DFT results

Within isotropic Eliashberg theory in r²SCAN, perovskite LaPdO3 is found to have a T$_{c}$ (iso. Eliashberg, r2SCAN) of 9.0 K.